Computed values

r2SCAN gives Dy2CuGe4O12 (P-1) a magnetic moment at the copper sites with 4f moments omitted of 0.71 Bohr magnetons.
r2SCAN+U predicts that BaPr2CuO5 (P4/mbm) has a magnetic moment at the copper sites with 4f moments omitted of 0.63 Bohr magnetons.